Calculated properties

DFT-r2SCAN predicts that CaAlBO4 (I-4) has a cell volume of 163.0 Å³, a number of formula units Z of 2 and a volume per atom of 11.64 Å³.

PET-MAD-S 1.6 (machine-learned potential) gives rhombohedral RaBaSe2 (No. 166) a cell volume (hexagonal axes) of 458.9 Å³ and a number of formula units Z of 3.

r2SCAN+rVV10 predicts that monoclinic PbSe (No. 12) has a cell volume of 254.1 Å³ and a number of formula units Z of 4.

r2SCAN+U gives triclinic Ni5Rh2O8 (No. 2) a cell volume of 149.2 Å³, a number of formula units Z of 1 and a volume per atom of 9.950 Å³.

DFT-r2SCAN predicts that orthorhombic Ba2LuZrHO5 (No. 26) has a cell volume (20 atoms) of 306.0 Å³.

DFT-r2SCAN gives AlTa3N6 (Ia-3) a cell volume (80 atoms) of 888.8 Å³.

RPBE predicts that cubic Ru3Sn7 (No. 229) has a cell volume of 868.4 Å³ and a number of atoms in the cell of 40.

DFT-r2SCAN predicts that orthorhombic DyCoSi (No. 62) has a cell volume (Z = 4) of 198.0 Å³.

N12 predicts that tetragonal SrAlSi (No. 129) has a cell volume of 134.6 Å³ and a number of atoms in the cell of 6.

DFT (LDA) gives tetragonal TiCuSi (No. 129) a cell volume of 78.84 Å³ and a number of atoms in the cell of 6.

rev-vdW-DF2 gives monoclinic NaH2I (No. 11) a cell volume (8 atoms) of 194.7 Å³ and a volume per atom of 24.34 Å³.

r2SCAN+rVV10 predicts that orthorhombic HfSbTe (No. 71) has a cell volume (12 atoms) of 300.7 Å³ and a volume per atom of 25.06 Å³.